{"compound": "orthorhombic TiTa₃Co₂", "space_group": "Fmm2, no. 42", "method": "r²SCAN", "Ti 3d electron count per atom (filled states)": 2.9, "centroid of the occupied Ti 3d PDOS (E_F = 0) [eV]": -1.64, "Ta 5d electron count per atom (filled states)": 4.1, "centroid of the occupied Ta 5d PDOS (E_F = 0) [eV]": -2.18, "Co 3d electron count per atom (filled states)": 7.9, "centroid of the occupied Co 3d PDOS (E_F = 0) [eV]": -2.16}
{"compound": "rhombohedral Na₃Ce₃GeS₈", "space_group": "R-3m, no. 166", "method": "r2SCAN+rVV10", "S 3p electron count per atom (filled states)": 4.7, "centroid of the occupied S 3p PDOS (E_F = 0) [eV]": -2.52}
{"compound": "tetragonal Sr₂PdAg₃In₄", "space_group": "P-4m2, no. 115", "method": "r²SCAN", "In 5p electron count per atom (filled states)": 2.5, "centroid of the occupied In 5p PDOS (E_F = 0) [eV]": -2.28}
{"compound": "cubic TiCoIrGa", "space_group": "F-43m, no. 216", "method": "r²SCAN", "Ga 4s electron count per atom (filled states)": 1.2, "centroid of the occupied Ga 4s PDOS (E_F = 0) [eV]": -7.95, "Ga 4p electron count per atom (filled states)": 2.6, "centroid of the occupied Ga 4p PDOS (E_F = 0) [eV]": -4.09}
{"compound": "CsAgGa2Br8", "space_group": "P-3", "method": "r2SCAN+rVV10", "Ga 4p electron count per atom (filled states)": 1.6, "Br 4p electron count per atom (filled states)": 5.4, "bromine 4p band centre (filled states only, valence band top at zero) [eV]": -1.97}
{"compound": "hexagonal ZrCuAuAl", "space_group": "P-6m2, no. 187", "method": "r²SCAN", "Zr 4d electron count per atom (filled states)": 3.2, "centroid of the occupied Zr 4d PDOS (E_F = 0) [eV]": -2.63, "Cu 3d electron count per atom (filled states)": 9.7, "centroid of the occupied Cu 3d PDOS (E_F = 0) [eV]": -3.60, "Au 5d electron count per atom (filled states)": 9.5, "centroid of the occupied Au 5d PDOS (E_F = 0) [eV]": -6.01}
{"compound": "monoclinic Sr₂Pd₆CuSi", "space_group": "C2/m, no. 12", "method": "r²SCAN", "Pd 4d electron count per atom (filled states)": 9.5, "centroid of the occupied Pd 4d PDOS (E_F = 0) [eV]": -2.76, "Cu 3d electron count per atom (filled states)": 9.8, "centroid of the occupied Cu 3d PDOS (E_F = 0) [eV]": -2.40, "Si 3p electron count per atom (filled states)": 2.7, "centroid of the occupied Si 3p PDOS (E_F = 0) [eV]": -3.82}
{"compound": "rhombohedral RaPb₂As₂", "space_group": "R-3m, no. 166", "method": "r2SCAN+rVV10", "Pb 6s electron count per atom (filled states)": 1.8, "lead 6s band centre (filled states only, valence band top at zero) [eV]": -8.18, "Pb 6p electron count per atom (filled states)": 2.0, "As 4s electron count per atom (filled states)": 1.7, "arsenic 4s band centre (filled states only, valence band top at zero) [eV]": -10.39, "As 4p electron count per atom (filled states)": 4.1}
{"compound": "orthorhombic Ti₄Mn₂Si₅", "space_group": "Ibam, no. 72", "method": "r²SCAN", "Ti 3d electron count per atom (filled states)": 3.1, "centroid of the occupied Ti 3d PDOS (E_F = 0) [eV]": -1.91, "Mn 3d electron count per atom (filled states)": 5.9, "centroid of the occupied Mn 3d PDOS (E_F = 0) [eV]": -2.36, "Si 3p electron count per atom (filled states)": 3.0, "centroid of the occupied Si 3p PDOS (E_F = 0) [eV]": -3.70}
{"compound": "Hf2ON2", "space_group": "P1", "method": "r²SCAN", "Hf 5d electron count per atom (filled states)": 1.9, "hafnium 5d band centre (filled states only, valence band top at zero) [eV]": -3.43, "O 2p electron count per atom (filled states)": 5.0, "oxygen 2p band centre (filled states only, valence band top at zero) [eV]": -4.20, "N 2p electron count per atom (filled states)": 4.2, "nitrogen 2p band centre (filled states only, valence band top at zero) [eV]": -2.27}
{"compound": "orthorhombic Mg₅TaPt₆", "space_group": "Cmmm, no. 65", "method": "r²SCAN", "Ta 5d electron count per atom (filled states)": 4.0, "centroid of the occupied Ta 5d PDOS (E_F = 0) [eV]": -3.91, "Pt 5d electron count per atom (filled states)": 9.3, "centroid of the occupied Pt 5d PDOS (E_F = 0) [eV]": -3.72}
{"compound": "Ca3Ni6Sn5", "space_group": "Immm", "method": "r²SCAN", "Ni 3d electron count per atom (filled states)": 9.0, "centroid of the occupied Ni 3d PDOS (E_F = 0) [eV]": -1.79, "Sn 5s electron count per atom (filled states)": 1.6, "centroid of the occupied Sn 5s PDOS (E_F = 0) [eV]": -7.76, "Sn 5p electron count per atom (filled states)": 3.2, "centroid of the occupied Sn 5p PDOS (E_F = 0) [eV]": -3.03}
{"compound": "tetragonal BaAuAl₂Ge", "space_group": "I4mm, no. 107", "method": "r²SCAN", "Ba 5p electron count per atom (filled states)": 5.9, "centroid of the occupied Ba 5p PDOS (E_F = 0) [eV]": -13.50, "Au 5d electron count per atom (filled states)": 9.6, "centroid of the occupied Au 5d PDOS (E_F = 0) [eV]": -5.58, "Al 3p electron count per atom (filled states)": 2.3, "centroid of the occupied Al 3p PDOS (E_F = 0) [eV]": -3.64}
{"compound": "monoclinic Gd₂Re₂C₃", "space_group": "C2/m, no. 12", "method": "r²SCAN", "Gd 5d electron count per atom (filled states)": 2.1, "Gd 4f electron count per atom (filled states)": 7.1, "centroid of the occupied Gd 4f PDOS (E_F = 0) [eV]": -4.60, "Re 5d electron count per atom (filled states)": 5.6, "centroid of the occupied Re 5d PDOS (E_F = 0) [eV]": -3.58, "C 2p electron count per atom (filled states)": 3.2}
{"compound": "monoclinic CsLuW₂O₈", "space_group": "P2/c, no. 13", "method": "r²SCAN", "Cs 5p electron count per atom (filled states)": 6.0, "cesium 5p band centre (filled states only, valence band top at zero) [eV]": -5.88, "Lu 5d electron count per atom (filled states)": 1.1, "lutetium 5d band centre (filled states only, valence band top at zero) [eV]": -2.92, "Lu 4f electron count per atom (filled states)": 14, "lutetium 4f band centre (filled states only, valence band top at zero) [eV]": -1.44}
{"compound": "orthorhombic Ba₂Zr₂O₅", "space_group": "Imma, no. 74", "method": "r²SCAN", "Ba 5p electron count per atom (filled states)": 5.9, "centroid of the occupied Ba 5p PDOS (E_F = 0) [eV]": -14.13, "Zr 4d electron count per atom (filled states)": 2.0, "centroid of the occupied Zr 4d PDOS (E_F = 0) [eV]": -5.50, "O 2p electron count per atom (filled states)": 5.0, "centroid of the occupied O 2p PDOS (E_F = 0) [eV]": -5.48}
{"compound": "Cd(VO)2(PO4)2", "space_group": "P21/c", "method": "r2SCAN+U", "Cd 4d electron count per atom (filled states)": 9.9, "cadmium 4d band centre (filled states only, valence band top at zero) [eV]": -7.87, "V 3d electron count per atom (filled states)": 3.0, "vanadium 3d band centre (filled states only, valence band top at zero) [eV]": -3.43, "P 3p electron count per atom (filled states)": 1.0, "phosphorus 3p band centre (filled states only, valence band top at zero) [eV]": -6.59}
{"compound": "tetragonal La₃MgSn₁₂", "space_group": "P4/mmm, no. 123", "method": "r²SCAN", "Sn 5p electron count per atom (filled states)": 2.5, "centroid of the occupied Sn 5p PDOS (E_F = 0) [eV]": -2.93}
{"compound": "rhombohedral NaPb₂GaO₆", "space_group": "R3, no. 146", "method": "r²SCAN", "Pb 6s electron count per atom (filled states)": 1.0, "lead 6s band centre (filled states only, valence band top at zero) [eV]": -6.58, "Pb 6p electron count per atom (filled states)": 0.9, "lead 6p band centre (filled states only, valence band top at zero) [eV]": -2.85, "Ga 4s electron count per atom (filled states)": 0.5, "gallium 4s band centre (filled states only, valence band top at zero) [eV]": -5.00}
{"compound": "triclinic LiNpO₂(AsO₄)", "space_group": "P-1, no. 2", "method": "r2SCAN+U", "Np 6d electron count per atom (filled states)": 1.6, "neptunium 6d band centre (filled states only, valence band top at zero) [eV]": -3.37, "Np 5f electron count per atom (filled states)": 3.7, "neptunium 5f band centre (filled states only, valence band top at zero) [eV]": -1.40, "As 4s electron count per atom (filled states)": 0.5, "arsenic 4s band centre (filled states only, valence band top at zero) [eV]": -8.25}
{"compound": "tetragonal Mg₅Rh₄In", "space_group": "P4/mmm, no. 123", "method": "r²SCAN", "Rh 4d electron count per atom (filled states)": 8.9, "centroid of the occupied Rh 4d PDOS (E_F = 0) [eV]": -1.80, "In 5s electron count per atom (filled states)": 1.4, "centroid of the occupied In 5s PDOS (E_F = 0) [eV]": -5.54, "In 5p electron count per atom (filled states)": 2.7, "centroid of the occupied In 5p PDOS (E_F = 0) [eV]": -3.09}
{"compound": "Ti2NbAu", "space_group": "P4/mmm", "method": "r²SCAN", "Ti 3d electron count per atom (filled states)": 2.9, "centroid of the occupied Ti 3d PDOS (E_F = 0) [eV]": -1.41, "Nb 4d electron count per atom (filled states)": 4.6, "centroid of the occupied Nb 4d PDOS (E_F = 0) [eV]": -1.52, "Au 5d electron count per atom (filled states)": 9.5, "centroid of the occupied Au 5d PDOS (E_F = 0) [eV]": -5.43}
{"compound": "orthorhombic La₃Cu₃Ga", "space_group": "Cmcm, no. 63", "method": "r²SCAN", "Ga 4s electron count per atom (filled states)": 1.2, "centroid of the occupied Ga 4s PDOS (E_F = 0) [eV]": -6.32, "Ga 4p electron count per atom (filled states)": 2.5, "centroid of the occupied Ga 4p PDOS (E_F = 0) [eV]": -1.87}
{"compound": "orthorhombic NiPd₁₄Te", "space_group": "Amm2, no. 38", "method": "r²SCAN", "Te 5p electron count per atom (filled states)": 3.7, "centroid of the occupied Te 5p PDOS (E_F = 0) [eV]": -5.81}
{"compound": "triclinic C₅H₁₂Cl₂N₄OZn", "space_group": "P-1, no. 2", "method": "r2SCAN+rVV10", "Zn 3d electron count per atom (filled states)": 10, "zinc 3d band centre (filled states only, valence band top at zero) [eV]": -5.12, "C 2p electron count per atom (filled states)": 2.6, "carbon 2p band centre (filled states only, valence band top at zero) [eV]": -5.23, "O 2p electron count per atom (filled states)": 4.1, "oxygen 2p band centre (filled states only, valence band top at zero) [eV]": -5.42}
{"compound": "orthorhombic Ba₂Pd₅Ga₃", "space_group": "Ibam, no. 72", "method": "r²SCAN", "Ba 5p electron count per atom (filled states)": 5.9, "centroid of the occupied Ba 5p PDOS (E_F = 0) [eV]": -13.43, "Pd 4d electron count per atom (filled states)": 9.4, "centroid of the occupied Pd 4d PDOS (E_F = 0) [eV]": -3.01, "Ga 4s electron count per atom (filled states)": 1.4, "centroid of the occupied Ga 4s PDOS (E_F = 0) [eV]": -6.37}
{"compound": "orthorhombic BaB₄S₇", "space_group": "Pmn2₁, no. 31", "method": "r²SCAN", "Ba 5p electron count per atom (filled states)": 6.0, "barium 5p band centre (filled states only, valence band top at zero) [eV]": -11.89, "B 2p electron count per atom (filled states)": 2.3, "S 3p electron count per atom (filled states)": 4.4, "sulfur 3p band centre (filled states only, valence band top at zero) [eV]": -3.04}
{"compound": "Cs2RbPu3F12", "space_group": "R-3m", "method": "r2SCAN+U", "Cs 5p electron count per atom (filled states)": 5.9, "cesium 5p band centre (filled states only, valence band top at zero) [eV]": -8.81, "Rb 4p electron count per atom (filled states)": 6.0, "rubidium 4p band centre (filled states only, valence band top at zero) [eV]": -11.09, "Pu 6d electron count per atom (filled states)": 0.9, "plutonium 6d band centre (filled states only, valence band top at zero) [eV]": -6.00}
{"compound": "tetragonal Sc₅Zn₄Ga", "space_group": "P4/mmm, no. 123", "method": "r²SCAN", "Sc 3d electron count per atom (filled states)": 2.1, "centroid of the occupied Sc 3d PDOS (E_F = 0) [eV]": -1.62, "Zn 3d electron count per atom (filled states)": 9.9, "centroid of the occupied Zn 3d PDOS (E_F = 0) [eV]": -7.27, "Ga 4s electron count per atom (filled states)": 1.3, "centroid of the occupied Ga 4s PDOS (E_F = 0) [eV]": -6.59}
{"compound": "trigonal RaSr₂Te₃", "space_group": "P-3m1, no. 164", "method": "r2SCAN+rVV10", "Te 5s electron count per atom (filled states)": 1.8, "tellurium 5s band centre (filled states only, valence band top at zero) [eV]": -9.50, "Te 5p electron count per atom (filled states)": 5.4, "tellurium 5p band centre (filled states only, valence band top at zero) [eV]": -1.15}
{"compound": "monoclinic Ag₃SnTe₂", "space_group": "C2/m, no. 12", "method": "r2SCAN+rVV10", "Te 5s electron count per atom (filled states)": 1.8, "centroid of the occupied Te 5s PDOS (E_F = 0) [eV]": -12.13, "Te 5p electron count per atom (filled states)": 4.6, "centroid of the occupied Te 5p PDOS (E_F = 0) [eV]": -3.58}
{"compound": "orthorhombic Sm₃Co₆Sn₅", "space_group": "Immm, no. 71", "method": "r²SCAN", "Sm 5d electron count per atom (filled states)": 2.4, "centroid of the occupied Sm 5d PDOS (E_F = 0) [eV]": -2.46, "Co 3d electron count per atom (filled states)": 7.8, "centroid of the occupied Co 3d PDOS (E_F = 0) [eV]": -2.23, "Sn 5s electron count per atom (filled states)": 1.4, "centroid of the occupied Sn 5s PDOS (E_F = 0) [eV]": -7.89}